DFT results

Calculations on PbB2SiO6 (space group R-3) with GGA-PBEsol yield a volume of the conventional unit cell (hexagonal axes, Z = 3) of 311.0 Å³.